Computed values

* xenotime ErPO4, O vacancy defect: the study of a defect (r2SCAN, against HSE06's band edges) mid-gap formation energy of an O vacancy at the oxygen-poor limit 1.29 eV